aluminium arsenide / DFT (PBEsol) / unit cell volume (8 atoms): 183.7 Å³